Computed values

| crystal | space group | theory | volume of the conventional unit cell [Å³] | number of formula units Z |
|---|---|---|---|---|
| rock-salt TlCl | - | MS2 | 261.1 | 4 |
| Zr₃Hg₂H₅ | P4/nmm | r2SCAN+rVV10 | 244.6 | 2 |